Crystal; Space group; Method; Colour parameter L*; a* value; CIELAB b*; CIELAB chroma C*
orthorhombic GaRhCa; Pnma, #62; DFT (r2SCAN); 79; 2; 6; 6
tetragonal AuCoZr₄; P4/mcc, #124; DFT (r2SCAN); 80; 1; 3; 3